Crystal  Symmetry  Theory  Result
Ti3Nb4Mo2Se  Cmcm  r2SCAN  unit cell volume 678.0 Å³; number of atoms in the cell 40
spinel CdLu₂S₄  -  r2SCAN  conventional cell volume 1353 Å³; number of formula units Z 8